Simulation summary

Compound & Symmetry & Theory & Result \\
\hline
AlScN₂ & P4/mmm & PET-OMat-S (machine-learned potential) & unit cell volume 40.84 Å³; number of formula units Z 1 \\
Ag4BN2Cl & P4/mmm & DFT (PBEsol) & unit cell volume 123.8 Å³; number of atoms in the cell 8 \\
Mg₃LiRbO₄ & Cm & BEEF-vdW & conventional cell volume 238.0 Å³; number of formula units Z 2 \\
wurtzite GaAs & P63mc & SevenNet-l3i5 (machine-learned potential) & volume of the conventional unit cell 95.16 Å³; number of formula units Z 2 \\
wurtzite BeTe & - & RPBE & cell volume (Z = 2) 93.44 Å³ \\
AlGaAsSb & R3m & DFT (PBE) & cell volume V (hexagonal axes) 320.7 Å³; number of formula units Z 3; volume per atom 26.73 Å³ \\
CdSc₃N & Pm3̄m & r²SCAN+rVV10 & volume of the unit cell (5 atoms) 87.65 Å³; volume per atom 17.53 Å³ \\
C₉H₁₀Br₂O & P1̄ & r²SCAN+rVV10 & unit cell volume (44 atoms) 473.4 Å³ \\